Simulation summary

Crystal  Space group  Functional  Result
orthorhombic Ge3HfSn2S9  Cmmm  DFT (PBEsol)  volume of the unit cell (30 atoms) 744.1 Å³
KDy2NiO5  Pnma  r2SCAN meta-GGA  volume of the unit cell 470.5 Å³; number of atoms in the cell 36